First-principles data

## CuCs5Ge2S8 (space group Immm)
r2SCAN meta-GGA results
cell volume V (Z = 2): 1163 Å³